Simulation summary

At the r2SCAN level, hexagonal CaMgNi [P-62m] shows a reflectivity (450 nm) of 67 %, a reflectivity (550 nm) of 67 %, a reflectivity (633 nm) of 66 % and a reflectivity (650 nm) of 66 %.